Simulation summary

## Ca6 N2 Se3 (R-3c, no. 167), at T = 600 K
r²SCAN results
frequency below which heat is carried (50%): 57 cm-1
frequency below which heat is carried (90%): 215 cm-1

## Mn1 Te1 (F-43m, no. 216), at T = 300 K
r2SCAN+rVV10 results
frequency below which heat is carried (50%): 28 cm-1
frequency below which heat is carried (90%): 52 cm-1